Computed values

LiBaP (lithium barium phosphide) (P63/mmc) | r2SCAN+SOC | intrinsic a-axis conductivity per unit relaxation time (σ_a/τ) at T = 900 K: 0.0032 ×10¹⁸ per Ω m s | c-axis electrical conductivity per relaxation time σ/τ of the undoped material at 900 K: 0.0026 ×10¹⁸ per Ω m s
ThGeS4 (I41/amd) | hybrid DFT (HSE06) | calculated bandgap: 1.88 eV
Y2Pt4CuGe3 (yttrium platinum copper germanide) (P-4m2) | DFT (r2SCAN) | N(E_F): 0.47 per eV per atom
FrRb2As (francium rubidium arsenide) (Cmcm) | r2SCAN+rVV10 | fraction of incident sunlight absorbed by an opaque specimen: 74 % | visible light transmission (VLT) through a 10 nm film: 59 % | hyperbolic bandwidth: 0.00 eV | mean ε2 over 800–2500 nm (interband only, no Drude term): 4.9
ZnBeTe2 (zinc beryllium telluride) (Cm) | r2SCAN+rVV10 and r2SCAN (remark: signs depend on the cell's orientation) | e31: 0.07 C/m² | e32: -0.03 C/m² | e33: 0.00 C/m² | e35: 0.02 C/m²
Ba3CuIn2 (C2/c) | DFT (r2SCAN) | 5p-projected electron count per Ba site in the occupied bands: 6.0 | normalized first moment of the occupied Ba 5p projected density of states about E_F: -14.35 eV | 3d-projected electron count per Cu site in the occupied bands: 9.8 | normalized first moment of the occupied Cu 3d projected density of states about E_F: -2.74 eV | 5s-projected electron count per In site in the occupied bands: 1.5 | normalized first moment of the occupied In 5s projected density of states about E_F: -5.30 eV
CrMn2C (chromium manganese carbide) (P21/m) | DFT (r2SCAN) | Mn quadrupolar coupling constant C_Q (absolute value): 14.9 MHz | highest ν_NQR(Mn): 4.11 MHz | main component V_zz of the EFG tensor at C: -1.28 ×10²¹ V/m² | asymmetry parameter η of the C EFG tensor: 0.27
C in place of Si at the interface of C49-TiSi2(021) on Si(110), 1.19×10¹⁴ per cm² | DFT (r2SCAN) (remark: the contact is strongly strained; an idealized interface; this method failed its lab check) | −E_seg for a dopant on the Si site in bulk C49-TiSi2, with E_seg = E(main interface site) − E(bulk): 1.51 eV
Cd3Sb2 (cadmium antimonide) (P-3m1) | PET-MAD-S 1.6 (machine-learned potential) | wavenumber of the lowest-lying optical phonon at the Brillouin zone centre (negative if imaginary): 46.44 cm⁻¹
NbRuP (niobium ruthenium phosphide) (Pnma), (001) slab, d_slab = 3.6 Å | r2SCAN+D3(BJ)-ATM | work function φ: 4.05 eV
Ca2AuO2Br (R-3m), (0001) in-plane biaxial strain of -4.5% | DFT (PBEsol) | volume: 18.2 Å^3/atom
zirconium(IV) telluride (C2/m) | r2SCAN+rVV10 (remark: metallic, and in good metals electrons carry most of the heat) | bulk modulus divided by modulus of rigidity: 1.89 | v_l: 3.91 km s⁻¹ | shear sound velocity: 2.18 km s⁻¹ | v_m: 2.43 km s⁻¹ | Θ_D: 242 K | κ_L,min: 0.52 W/(m·K)
MgHfSb (magnesium hafnium antimonide) (P4/nmm), (001) slab, d_slab = 14.7 Å | DFT-LDA | work function φ: 3.75 eV
Mg8Cd16Zn7PdO32 (C2/m) | r2SCANh | volume: 11.3 Å^3/atom
SrYAl3O7 (strontium yttrium aluminum oxide) (Cmm2), electron carriers | r2SCAN+SOC | absolute Seebeck coefficient S(T = 600 K) at doping level N = 1e+18 cm⁻³: -488 uV/K | absolute Seebeck coefficient S(T = 600 K) at doping level N = 1e+19 cm⁻³: -293 uV/K | absolute Seebeck coefficient S(T = 600 K) at doping level N = 1e+20 cm⁻³: -120 uV/K
Sn3Bi4 (P-43m) | hybrid DFT (HSE06) | calculated minimum direct band gap: 0.40 eV | calculated E_gap with SO coupling: 0.00 eV
zinc-blende cadmium monosulfide | PBE0 | calculated minimum direct energy gap: 2.631 eV [observed: band gap = 2.42 eV (sphalerite, 298 K)]
Ni3Ge4 (nickel germanide) (C2/m), (100) slab, outermost layer Ge, subsurface Ni | DFT (r2SCAN) | work function φ: 4.51 eV
Fr4O5At (I4) | r2SCAN+rVV10 | calculated minimum direct band gap: 0.81 eV | calculated E_gap with SO coupling: 0.79 eV
BiInS3 (P21/m), temperature: 600, bands: hse06, carriers: electrons, doping: 19 | AMSET without the carriers' screening of phonons (r2SCAN's bands fitted to HSE06's, without spin-orbit coupling) | Seebeck coefficient calculated with AMSET at 600 K and an electron concentration of 10¹⁹ cm⁻³: -293 uV/K | AMSET power factor at 600 K and optimal electron doping: 4.7 μW/(cm K²) | AMSET-calculated best-axis power factor (PF) at 600 K, maximized over electron concentration: 9.7 μW/(cm K²) | AMSET n-type PF_best/PF_worst at 600 K and the optimal doping for the best axis: 7.9 | peak dimensionless figure of merit for electron carriers at 600 K with an assumed phonon thermal conductivity κ_ph: 0.24
CuZnGaF6 (P-31c) | DFT (r2SCAN) | interband ε_2 at 3 eV: 0.31 | interband ε_2 at 5 eV: 0.24
Ca-Cu compound CaCu (P21/m) | DFT (r2SCAN) | elastic stiffness C11: 58.1 GPa | elastic stiffness C12: 29.3 GPa | elastic stiffness C13: 25.9 GPa | elastic stiffness C22: 74.0 GPa | elastic stiffness C23: 29.3 GPa | elastic stiffness C33: 61.8 GPa
alpha-TeO2 (P41212), at 300 K | DFT (r2SCAN) | cubic force at classical thermal amplitudes (% of harmonic): 15 | Γ_4ph as a percentage of Γ_total for heat-carrying phonons: 7 | percent of lattice heat conduction due to interband phonon tunneling: 11
Mg-In-Bi compound Mg2InBi (P21/m) | r2SCAN+rVV10 | calculated bandgap: 0.00 eV
Ca2BiVO6 (calcium bismuth vanadium oxide) (Cmc21), hole trapped by its own lattice distortion | DFT (r2SCAN) | polaron stabilization energy: 0.37 eV | E_t − E_v: 0.96 eV | lattice distortion energy: 0.59 eV
AuCOBr (Pmn21), on the lattice of CuCOBr | HSE06+D3 | wavenumber of the lowest-lying optical phonon at the Brillouin zone centre (negative if imaginary): -29.93 cm⁻¹
Ti4Nb3Sn (P4/mmm) | DFT (r2SCAN) | bare conduction-electron plasma energy E_p: 3.08 eV | minimum principal-axis bare plasma energy ħω_p,min: 2.62 eV | lowest plasmon frequency: 18.47 eV | negative of the ratio of the real to the imaginary part of the permittivity at 633 nm: 0.20 | fraction of incident sunlight absorbed by an opaque specimen: 38 % | visible light transmission (VLT) through a 10 nm film: 24 %
SrRhAgP (strontium rhodium silver phosphide) (P4/nmm) | DFT (r2SCAN) | C_abs/V of a small sphere in water (400–700 nm): 28 μm²/μm³ | C_abs/V of a small sphere in water (700–1350 nm): 7.2 μm²/μm³
Ga2O3(010) (β-gallia structure) covered by CuZn(110) | r2SCAN+rVV10 (remark: this method failed a lab check: a work of adhesion's change between two substrates) | ideal work of separation (W_sep): 1.78 J/m^2 | W_adh (upper limit 2 × metal surface energy): 1.78 J/m^2 | contact angle θ: 84 degrees
Ba5PS3 (P2/m) | r2SCAN+rVV10 | exfoliation energy (E_exf): 38.6 meV/Å^2 | exfoliation energy E_exf (dispersion term omitted): 31.7 meV/Å^2
Fd-3m NdPt2(100) on I-42d ZnSnAs2(100) | r2SCAN+rVV10 (remark: this method failed a lab check: work of separation) | separation work: 2.35 J/m^2
monoclinic Ga2S3 (Cc), (010) surface, ending in Ga over GaS3 | DFT (r2SCAN) | Ga surface-atom displacement along the outward normal, referenced to the slab center: -0.25 angstrom